First-principles data

When p-type carriers in HfPN3 (C2/c, No. 15) is calculated with r2SCAN + spin-orbit coupling, the Seebeck coefficient α for a doping density of 1e+18/cm³ at 900 K is 726 μV K⁻¹, the Seebeck coefficient α for a doping density of 1e+19/cm³ at 900 K is 528 μV K⁻¹, the Seebeck coefficient α for a doping density of 1e+20/cm³ at 900 K is 332 μV K⁻¹ and the Seebeck coefficient α for a doping density of 1e+21/cm³ at 900 K is 158 μV K⁻¹.

When n-type carriers in AgBi2CuO2Se2 (P-4m2, No. 115) is calculated with HSE06 + spin-orbit coupling, the Seebeck coefficient α for a doping density of 1e+18/cm³ at 900 K is -412 μV K⁻¹, the Seebeck coefficient α for a doping density of 1e+19/cm³ at 900 K is -320 μV K⁻¹ and the Seebeck coefficient α for a doping density of 1e+20/cm³ at 900 K is -161 μV K⁻¹.

We ran HSE06 + spin-orbit coupling on holes in LaSeF (P63/mmc) and found that its Seebeck coefficient α for a doping density of 1e+18/cm³ at 900 K is 671 μV K⁻¹, its Seebeck coefficient α for a doping density of 1e+19/cm³ at 900 K is 473 μV K⁻¹, its Seebeck coefficient α for a doping density of 1e+20/cm³ at 900 K is 280 μV K⁻¹ and its Seebeck coefficient α for a doping density of 1e+21/cm³ at 900 K is 119 μV K⁻¹.

We ran HSE06 + spin-orbit coupling on electrons in CdZnSi2As4 (I-4) and found that its Seebeck coefficient α for a doping density of 1e+18/cm³ at 900 K is -588 μV K⁻¹, its Seebeck coefficient α for a doping density of 1e+19/cm³ at 900 K is -399 μV K⁻¹, its Seebeck coefficient α for a doping density of 1e+20/cm³ at 900 K is -245 μV K⁻¹ and its Seebeck coefficient α for a doping density of 1e+21/cm³ at 900 K is -118 μV K⁻¹.

We ran r2SCAN + spin-orbit coupling on p-type carriers in Ba3B6O11F2 (P2_1, No. 4) (remark: The holes are so heavy that they may hop rather than move in bands, which the calculation assumes) and found that its Seebeck coefficient α for a doping density of 1e+18/cm³ at 900 K is 774 μV K⁻¹, its Seebeck coefficient α for a doping density of 1e+19/cm³ at 900 K is 576 μV K⁻¹, its Seebeck coefficient α for a doping density of 1e+20/cm³ at 900 K is 377 μV K⁻¹ and its Seebeck coefficient α for a doping density of 1e+21/cm³ at 900 K is 171 μV K⁻¹.

When p-type carriers in strontium oxyorthosilicate (P4/ncc, No. 130) is calculated with HSE06 + spin-orbit coupling, the Seebeck coefficient α for a doping density of 1e+18/cm³ at 900 K is 867 μV K⁻¹, the Seebeck coefficient α for a doping density of 1e+19/cm³ at 900 K is 669 μV K⁻¹, the Seebeck coefficient α for a doping density of 1e+20/cm³ at 900 K is 470 μV K⁻¹ and the Seebeck coefficient α for a doping density of 1e+21/cm³ at 900 K is 271 μV K⁻¹.

When n-type carriers in chalcopyrite BeSnP2 is calculated with r2SCAN + spin-orbit coupling, the Seebeck coefficient α for a doping density of 1e+18/cm³ at 900 K is -620 μV K⁻¹, the Seebeck coefficient α for a doping density of 1e+19/cm³ at 900 K is -428 μV K⁻¹, the Seebeck coefficient α for a doping density of 1e+20/cm³ at 900 K is -242 μV K⁻¹ and the Seebeck coefficient α for a doping density of 1e+21/cm³ at 900 K is -118 μV K⁻¹.

When n-type carriers in cubic lanthanum sesquioxide (Ia-3, No. 206) is calculated with HSE06 + spin-orbit coupling, the Seebeck coefficient α for a doping density of 1e+18/cm³ at 900 K is -579 μV K⁻¹, the Seebeck coefficient α for a doping density of 1e+19/cm³ at 900 K is -382 μV K⁻¹ and the Seebeck coefficient α for a doping density of 1e+20/cm³ at 900 K is -194 μV K⁻¹.

When n-type carriers in GaSnF5 (C2/c, No. 15) is calculated with r2SCAN + spin-orbit coupling, the Seebeck coefficient α for a doping density of 1e+18/cm³ at 900 K is -704 μV K⁻¹, the Seebeck coefficient α for a doping density of 1e+19/cm³ at 900 K is -506 μV K⁻¹, the Seebeck coefficient α for a doping density of 1e+20/cm³ at 900 K is -312 μV K⁻¹ and the Seebeck coefficient α for a doping density of 1e+21/cm³ at 900 K is -146 μV K⁻¹.

When n-type carriers in zinc blende beryllium telluride is calculated with r2SCAN + spin-orbit coupling, the Seebeck coefficient α for a doping density of 1e+18/cm³ at 900 K is -648 μV K⁻¹, the Seebeck coefficient α for a doping density of 1e+19/cm³ at 900 K is -450 μV K⁻¹, the Seebeck coefficient α for a doping density of 1e+20/cm³ at 900 K is -258 μV K⁻¹ and the Seebeck coefficient α for a doping density of 1e+21/cm³ at 900 K is -105 μV K⁻¹.

When p-type carriers in ZnInAlSe4 (I-4, No. 82) is calculated with HSE06 + spin-orbit coupling, the Seebeck coefficient α for a doping density of 1e+18/cm³ at 900 K is 734 μV K⁻¹, the Seebeck coefficient α for a doping density of 1e+19/cm³ at 900 K is 536 μV K⁻¹, the Seebeck coefficient α for a doping density of 1e+20/cm³ at 900 K is 343 μV K⁻¹ and the Seebeck coefficient α for a doping density of 1e+21/cm³ at 900 K is 171 μV K⁻¹.

When n-type carriers in ScAl2CON (R-3m, No. 166) is calculated with HSE06 + spin-orbit coupling, the Seebeck coefficient α for a doping density of 1e+18/cm³ at 900 K is -610 μV K⁻¹, the Seebeck coefficient α for a doping density of 1e+19/cm³ at 900 K is -474 μV K⁻¹, the Seebeck coefficient α for a doping density of 1e+20/cm³ at 900 K is -278 μV K⁻¹ and the Seebeck coefficient α for a doping density of 1e+21/cm³ at 900 K is -114 μV K⁻¹.

When p-type carriers in chalcopyrite MgSnP2 is calculated with r2SCAN + spin-orbit coupling, the Seebeck coefficient α for a doping density of 1e+18/cm³ at 900 K is 727 μV K⁻¹, the Seebeck coefficient α for a doping density of 1e+19/cm³ at 900 K is 529 μV K⁻¹, the Seebeck coefficient α for a doping density of 1e+20/cm³ at 900 K is 334 μV K⁻¹ and the Seebeck coefficient α for a doping density of 1e+21/cm³ at 900 K is 156 μV K⁻¹.

When electrons in Mg2CdTe3 (Cc) is calculated with HSE06 + spin-orbit coupling, the Seebeck coefficient α for a doping density of 1e+18/cm³ at 900 K is -413 μV K⁻¹, the Seebeck coefficient α for a doping density of 1e+19/cm³ at 900 K is -223 μV K⁻¹ and the Seebeck coefficient α for a doping density of 1e+20/cm³ at 900 K is -86 μV K⁻¹.

When electrons in Cu2MgRh4S8 (R-3m) is calculated with r2SCAN + spin-orbit coupling (remark: The undoped crystal's own electrons and holes change the coefficient by 10 μV/K or more up to 10¹⁸ per cm³ at 300 K, up to 10¹⁹ at 600 K and up to 10²⁰ at 900 K, and the second set's often at heavier doping and lower temperature too. Those values hang on the gap, and on giving electrons and holes the same relaxation time. r2SCAN usually makes a gap too narrow. HSE06 gives these bands a gap of 0.98 eV), the Seebeck coefficient α for a doping density of 1e+18/cm³ at 900 K is -175 μV K⁻¹, the Seebeck coefficient α for a doping density of 1e+19/cm³ at 900 K is -184 μV K⁻¹, the Seebeck coefficient α for a doping density of 1e+20/cm³ at 900 K is -216 μV K⁻¹ and the Seebeck coefficient α for a doping density of 1e+21/cm³ at 900 K is -107 μV K⁻¹.

When p-type carriers in chalcopyrite InGaSb2 is calculated with r2SCAN + spin-orbit coupling (remark: The undoped crystal's own electrons and holes change the coefficient by 10 μV/K or more up to 10¹⁸ per cm³ at 300 K, up to 10¹⁹ at 600 K and up to 10¹⁹ at 900 K, and the second set's often at heavier doping and lower temperature too. Those values, of which some even have their sign reversed, hang on the gap, and on giving electrons and holes the same relaxation time. r2SCAN usually makes a gap too narrow. HSE06 gives these bands a gap of 0.39 eV), the Seebeck coefficient α for a doping density of 1e+18/cm³ at 900 K is -97 μV K⁻¹, the Seebeck coefficient α for a doping density of 1e+19/cm³ at 900 K is 134 μV K⁻¹ and the Seebeck coefficient α for a doping density of 1e+20/cm³ at 900 K is 175 μV K⁻¹.